First-principles data

When Ta2WMo2 [I4mm] is calculated with EAM (force field), the cell volume (10 atoms) is 165.5 Å³.
We ran r2SCAN+rVV10 on tetragonal Au$_2$InGeTe$_4$ [I-4] and found that its cell volume is 515.8 Å³ and its number of atoms in the cell is 16.
When trigonal GaBNP [P3m1] is calculated with GGA-PBE, the cell volume (Z = 1) is 48.09 Å³.
When K2S3O10 [C2] is calculated with r²SCAN, the cell volume (30 atoms) is 468.6 Å³.
We ran LDA on AlN [F-43m] and found that its cell volume (Z = 4) is 82.19 Å³.
We ran r2SCAN+rVV10 on Fr3TcO4 [Pmn21] and found that its cell volume (16 atoms) is 439.0 Å³.
We ran PET-OMAD-S (machine-learned potential) on tetragonal Y$_2$ZrP$_3$ [I4/mmm] and found that its cell volume is 244.6 Å³ and its number of atoms in the cell is 12.
We ran r2SCAN+rVV10 on monoclinic FeNb$_2$O$_6$ [C2/m] and found that its cell volume is 219.5 Å³ and its number of formula units Z is 2.
We ran HSE06 on tetragonal CdZn$_2$SeTe$_2$ [I-4m2] and found that its cell volume is 346.9 Å³ and its number of formula units Z is 2.
When cubic Y$_3$LuO [Pm-3m] is calculated with SevenNet-l3i5 (machine-learned potential), the cell volume is 116.9 Å³, the number of formula units Z is 1 and the volume per atom is 23.38 Å³.
When orthorhombic ZrNb$_3$C$_4$ [Cmmm] is calculated with MACE-MPA-0 (machine-learned potential), the cell volume (16 atoms) is 188.7 Å³ and the volume per atom is 11.80 Å³.
We ran GGA-PBEsol on tetragonal Y$_2$RePt$_3$Si$_4$ [P-4m2] and found that its cell volume is 168.5 Å³ and its number of formula units Z is 1.
When tetragonal Ta$_4$Mo [I4/mmm] is calculated with EAM (force field), the cell volume is 174.7 Å³, the number of atoms in the cell is 10 and the volume per atom is 17.47 Å³.
We ran r²SCAN on monoclinic HfTaW$_2$Si$_4$C$_8$ [Cm] and found that its cell volume is 386.3 Å³, its number of atoms in the cell is 32 and its volume per atom is 12.07 Å³.
When tetragonal Pb$_2$SSe [P4/nmm] is calculated with r²SCAN, the cell volume is 224.9 Å³ and the number of atoms in the cell is 8.
We ran r2SCAN+rVV10 on monoclinic Ta$_4$Nb$_3$Te$_{14}$ [C2/m] and found that its cell volume (Z = 6) is 3368 Å³.
When Ni(IO3)2·2H2O [Pbca] is calculated with r2SCAN+rVV10, the cell volume is 706.2 Å³, the number of atoms in the cell is 60 and the volume per atom is 11.77 Å³.
When hexagonal BaNiCuSi [P6$_3$mc] is calculated with PET-OMat-S (machine-learned potential), the cell volume (Z = 2) is 166.5 Å³.
When RuLaBa2O6 [R-3] is calculated with HSE06, the cell volume (hexagonal axes, 30 atoms) is 465.6 Å³.
When trigonal In$_2$PAs [P3m1] is calculated with PW91, the cell volume is 111.2 Å³ and the number of formula units Z is 1.
We ran PET-OMAD-S (machine-learned potential) on hexagonal Zr$_{12}$AlSi$_5$C$_6$ [P-62m] and found that its cell volume is 382.5 Å³, its number of formula units Z is 1 and its volume per atom is 15.94 Å³.
We ran GGA-PBEsol on rhombohedral V$_3$Mo$_2$ [R-3m] and found that its cell volume (hexagonal axes, 15 atoms) is 207.2 Å³.
We ran r²SCAN on monoclinic Na$_5$FeO$_3$ [Cm] and found that its cell volume (Z = 2) is 312.5 Å³ and its volume per atom is 17.36 Å³.
We ran r2SCAN0 on Li2CO3 [Cm] and found that its cell volume is 109.8 Å³ and its number of formula units Z is 2.